Simulation summary

Calculations on ZrPdZn2 (Imm2) with HSE06 hybrid DFT yield a volume of the conventional unit cell (8 atoms) of 130.0 Å³.
Calculations on tetragonal Gd4HfSb9 (P4/n) with PBE+U yield a cell volume V (28 atoms) of 798.3 Å³.
Calculations on tetragonal AuBa2Sr2Zn (P-4m2) with HISS yield a unit-cell volume (Z = 1) of 259.6 Å³.
With PET-OMat-S (machine-learned potential), we obtain for orthorhombic Cd3O5Sr2 (Cmmm) a unit cell volume of 332.6 Å³, a number of formula units Z of 2 and a volume per atom of 16.63 Å³.
With r²SCAN+rVV10, we obtain for CaFe2O4-type BaDy2O4 a unit cell volume (Z = 4) of 430.1 Å³.
Calculations on CaGe3S4 (Pm) with BEEF-vdW yield a volume of the conventional unit cell of 183.2 Å³ and a number of atoms in the cell of 8.
Calculations on LaIr2B2N (Fmmm) with r²SCAN-L yield a cell volume V (24 atoms) of 310.8 Å³.
Calculations on orthorhombic Li2O3Zr (Cmmm) with DFT (PBEsol) yield a unit cell volume (Z = 2) of 127.8 Å³ and a volume per atom of 10.65 Å³.
With TM, we obtain for SeO2 (Fdd2) a cell volume of 323.1 Å³ and a number of formula units Z of 8.
Calculations on hexagonal LaPtZn (P6_3/mmc) with r2SCAN meta-GGA yield a cell volume V (6 atoms) of 134.2 Å³.
With DFT (PBEsol), we obtain for monoclinic O8Ta3W (P2/m) a cell volume V (12 atoms) of 138.3 Å³.
Calculations on AlSCl (P3m1) with optPBE-vdW yield a unit cell volume of 72.00 Å³ and a number of atoms in the cell of 3.
With r2SCAN meta-GGA, we obtain for hexagonal BaRh3Sn2 (P6/mmm) a volume of the unit cell of 126.4 Å³ and a number of atoms in the cell of 6.
With r²SCAN+rVV10, we obtain for orthorhombic Ag2AsSe3 (Imm2) a volume of the unit cell of 302.0 Å³, a number of atoms in the cell of 12 and a volume per atom of 25.17 Å³.
With GFN1-xTB (tight binding), we obtain for rhombohedral AlB4N5 (R3m) a unit cell volume (hexagonal axes) of 208.0 Å³, a number of formula units Z of 3 and a volume per atom of 6.934 Å³.
With r2SCAN meta-GGA, we obtain for Li2CaLa3Co3Cu3 (C2) a volume of the unit cell (Z = 2) of 487.6 Å³.